DFT results

Q: What does HSE06 give for intermetallic Ag8CuNi (Cmmm)?
A: The cell volume is 327.4 Å³ and the number of formula units Z is 2.